Simulation summary

When SrPt2SnGe in P4/nmm, #129 is calculated with DFT (r2SCAN), the Sr 4d partial density of states at the Fermi level per eV per Sr atom is 0.39, the Pt 5d partial density of states at the Fermi level per eV per Pt atom is 0.29, the Sn 5s partial density of states at the Fermi level per eV per Sn atom is 0.043, the Sn 5p partial density of states at the Fermi level per eV per Sn atom is 0.36, the Ge 4s partial density of states at the Fermi level per eV per Ge atom is 0.045 and the Ge 4p partial density of states at the Fermi level per eV per Ge atom is 0.47.
When HfTaAlC in P-6m2, #187 is calculated with DFT (r2SCAN), the Hf 5d partial density of states at the Fermi level per eV per Hf atom is 0.63, the Ta 5d partial density of states at the Fermi level per eV per Ta atom is 0.39, the Al 3p partial density of states at the Fermi level per eV per Al atom is 0.15 and the C 2p partial density of states at the Fermi level per eV per C atom is 0.050.
When TiSnSe4 in C2/m, #12 is calculated with r2SCAN+rVV10, the Ti 3d partial density of states at the Fermi level per eV per Ti atom is 0.21, the Sn 5s partial density of states at the Fermi level per eV per Sn atom is 0.094, the Sn 5p partial density of states at the Fermi level per eV per Sn atom is 0.019 and the Se 4p partial density of states at the Fermi level per eV per Se atom is 0.29.
When Pd5AgGa3 in P6_3/mcm, #193 is calculated with DFT (r2SCAN), the Pd 4d partial density of states at the Fermi level per eV per Pd atom is 0.25, the Ag 4d partial density of states at the Fermi level per eV per Ag atom is 0.066, the Ga 4s partial density of states at the Fermi level per eV per Ga atom is 0.054 and the Ga 4p partial density of states at the Fermi level per eV per Ga atom is 0.40.
We ran DFT (r2SCAN) on Zr3PdAl3Ge2 in P-62m, #189 and found that its Zr 4d partial density of states at the Fermi level per eV per Zr atom is 1.23, its Pd 4d partial density of states at the Fermi level per eV per Pd atom is 0.19, its Al 3p partial density of states at the Fermi level per eV per Al atom is 0.15, its Ge 4s partial density of states at the Fermi level per eV per Ge atom is 0.006 and its Ge 4p partial density of states at the Fermi level per eV per Ge atom is 0.096.
We ran DFT (r2SCAN) on Mg3Zr12Zn in P4/mmm and found that its Zr 4d partial density of states at the Fermi level per eV per Zr atom is 0.95 and its Zn 3d partial density of states at the Fermi level per eV per Zn atom is 0.013.
We ran DFT (r2SCAN) on Hf4NiN2 in Cmcm, #63 and found that its Hf 5d partial density of states at the Fermi level per eV per Hf atom is 0.57, its Ni 3d partial density of states at the Fermi level per eV per Ni atom is 0.63 and its N 2p partial density of states at the Fermi level per eV per N atom is 0.092.
We ran DFT (r2SCAN) on Y6Zn23C in Fm-3m, #225 and found that its Y 4d partial density of states at the Fermi level per eV per Y atom is 0.74, its Zn 3d partial density of states at the Fermi level per eV per Zn atom is 0.009 and its C 2p partial density of states at the Fermi level per eV per C atom is 0.10.